La2Mg4RuPd [Amm2] by r2SCAN → elastic constant (C11) 69.3 GPa, elastic constant (C12) 50.7 GPa, elastic constant (C13) 33.5 GPa, elastic constant (C22) 77.2 GPa, elastic constant (C23) 30.3 GPa, elastic constant (C33) 92.1 GPa
PdAgF₄ [P2₁/c, #14] by r2SCAN → elastic constant (C11) 80.1 GPa, elastic constant (C12) 62.4 GPa, elastic constant (C13) 50.0 GPa, elastic constant (C22) 95.7 GPa, elastic constant (C23) 58.5 GPa, elastic constant (C33) 89.0 GPa
W₄Ti [C2/m, #12] by r2SCAN → elastic constant (C44) 118 GPa, elastic constant (C55) 119 GPa, elastic constant (C66) 116 GPa, elastic constant (C25) -14.4 GPa, elastic constant (C35) 7.2 GPa
Sr₄N₂Se [Cmcm, #63] by r2SCAN → elastic constant (C11) 108 GPa, elastic constant (C12) 25.8 GPa, elastic constant (C13) 29.7 GPa, elastic constant (C22) 90.4 GPa, elastic constant (C23) 42.7 GPa, elastic constant (C33) 88.0 GPa
GdY₃P₄O₁₆ [Cm, #8] by r2SCAN → elastic constant (C46) 28.7 GPa
BiPtCa [Pnma, #62] by r2SCAN → elastic constant (C11) 100 GPa, elastic constant (C12) 41.5 GPa, elastic constant (C13) 47.6 GPa, elastic constant (C22) 133 GPa, elastic constant (C23) 88.9 GPa, elastic constant (C33) 133 GPa
Y3InO [Pm-3m] by r2SCAN → elastic constant (C11) 151 GPa, elastic constant (C12) 55.1 GPa, elastic constant (C44) 52.7 GPa
Cs3Mn3V4O16 [P-1] by r²SCAN+U → elastic constant (C24) -3.2 GPa, elastic constant (C25) 1.5 GPa, elastic constant (C26) -0.2 GPa, elastic constant (C34) -5.2 GPa, elastic constant (C35) 6.3 GPa, elastic constant (C36) -4.4 GPa
In5Se5Cl [P21/m] by r²SCAN+rVV10 → elastic constant (C44) 25.0 GPa, elastic constant (C55) 16.0 GPa, elastic constant (C66) 18.8 GPa, elastic constant (C15) -0.3 GPa, elastic constant (C25) 0.8 GPa, elastic constant (C35) 5.8 GPa
Eu₃RbF₁₀ [Fm3̄m, #225] by r2SCAN → elastic constant (C11) 136 GPa, elastic constant (C12) 62.9 GPa, elastic constant (C44) 43.2 GPa
SrPb₂Br₆·5H₂O [C2/c, #15] by r2SCAN → elastic constant (C46) -0.7 GPa
inverse spinel Ga₂MgO₄ [Imma, #74] by r2SCAN → elastic constant (C44) 135 GPa, elastic constant (C55) 126 GPa, elastic constant (C66) 69.4 GPa